formula  space group  functional  density [g/cm³]  energy above competing phases [meV/atom]  cohesive energy [eV/atom]  states at Fermi level [per eV per atom]
monoclinic Y2HfSi  No. 8  r²SCAN  6.37  78  5.30  0.69